With r²SCAN, we obtain for HfMn₃ in #156 a total magnetic moment per formula unit of 0.00 μB. With r²SCAN, we obtain for ReRh in Pbcm a total magnetic moment per formula unit of 0.00 μB. With EV93, we obtain for CdTiVO₄ in #8 (remark: another spin order may be lower) a total magnetic moment per formula unit of 2.87 μB. Calculations on Y₆CoI₁₀ in #2 with r²SCAN+U+rVV10 yield a total magnetic moment per formula unit of 0.00 μB. With r²SCAN, we obtain for V₂RuGe in #216 a total magnetic moment per formula unit of 1.93 μB. Calculations on TiW₂N₄ in #164 with r²SCAN (remark: the magnetic order is undecided) yield a total magnetic moment per formula unit of 0.54 μB. Calculations on PbTcO₃ in #74 with r²SCAN yield a total magnetic moment per formula unit of 0.00 μB. Calculations on BaMnTaN₃ in #107 with r²SCAN yield a total magnetic moment per formula unit of 0.00 μB. With r²SCAN, we obtain for SrW₂O₇ in #139 a total magnetic moment per formula unit of 0.00 μB. With HSE, we obtain for HgCd₃In₂As₂S₄ in #1 a total magnetic moment per formula unit of 0.00 μB. With HSE, we obtain for chopinite Mg3(PO4)2 in P21/c a total magnetic moment per formula unit of 0.00 μB. With r²SCAN, we obtain for Sc₄Zr₈N₁₅ in #12 a total magnetic moment per formula unit of 0.00 μB.